Computed values

compound  symmetry  system  functional  remark  result
delafossite CoPdO$_{2}$  -  -  revPBE+D3  -  C33 540 GPa; C44 55.8 GPa; C66 99.0 GPa
B2 Ir5 Sc2 Si1  P4/mbm, no. 127  -  r2SCAN  -  shear modulus 135 GPa; modulus of elasticity 347 GPa; Poisson's ratio ν 0.28; calculated density 13.9 g/cm^3; bulk modulus under hydrostatic loading 265 GPa; universal elastic anisotropy (A$_{U}$) 0.06
Zr2PtGe2  C2/m  -  r2SCAN  metallic, and in good metals electrons carry most of the heat  bulk/shear modulus ratio 2.25; longitudinal sound velocity v$_{L}$ 5.09 km s⁻¹; shear-wave speed c$_{s}$ 2.69 km s⁻¹; average speed of sound 3.01 km s⁻¹; θ$_{D}$ 341 K; minimum lattice thermal conductivity 0.84 W m⁻¹ K⁻¹
C$_{6}$H$_{4}$ClN$_{3}$O$_{4}$  P2$_{1}$, no. 4  -  r²SCAN+rVV10  -  m$_{e}$* 14.00 m_e
Y2Au  Pnma  -  r2SCAN  -  C$_{11}$ 87.0 GPa; C$_{12}$ 43.8 GPa; C$_{13}$ 56.0 GPa; C$_{22}$ 107 GPa; C$_{23}$ 50.6 GPa; C$_{33}$ 112 GPa
monoclinic NaN$_{3}$  -  -  r²SCANh  -  calculated direct gap E$_{g}$,dir 5.560 eV; optical transition energy (median) 7.139 eV
SrCrN3  P21/m  -  r2SCAN  -  closest N–N contact distance 1.29 Å; shortest Cr–N distance 1.75 Å; shortest Sr–N distance 2.62 Å
As2 Mg1 Pd7 Te2  I4/mmm, no. 139  point defect $\mathrm{Ge_{As}}$, 1 in 4  TM  -  DOS within ~0.4 eV of E$_{F}$ 0.429 states/eV per atom
Co1 Cs1 Cu1 S2  I-4m2, no. 119  +4.5% uniaxial strain along [001]  optB86b-vdW  -  net magnetic moment μ 0.53 μB/atom
CoBrF2  C2/m  -  r²SCAN+U+rVV10  -  m(Co) 2.63 μB; m(F) 0.09 μB
KTlGeF6  P312  -  r2SCAN  -  electron effective mass for density of states calculations 0.74 m_e; effective conduction band density of states (300 K) 1.6e+19 per cm³; gap to the next-higher conduction band 1.68 eV; effective mass of holes 1.9 m_e; valence band DOS mass 2.8 m_e; effective density of states for holes at T = 300 K 1.2e+20 per cm³
TiSbS4  C2/m  -  r²SCAN+rVV10  -  calculated band gap 0.00 eV